With HSE06 hybrid DFT, we obtain for a (100)-oriented surface of TiPd3 (space group I4/mmm) (7.7 Å film) (remark: doubtful: it includes the strain energy of another functional's geometry) a γ_surf of 1.86 J m-2.
With r2SCAN+rVV10, we obtain for a (102)-oriented surface of AcCuSb2 (space group P4/nmm) a γ_surf of 0.88 J m-2.
Calculations on a (010)-oriented surface of CaIr2Al10 (space group Cmcm) with r2SCAN meta-GGA yield a γ_surf of 1.32 J m-2.
With r2SCAN meta-GGA, we obtain for a (011)-oriented surface of BaCdO2 (space group Pnma) a γ_surf of 0.86 J m-2.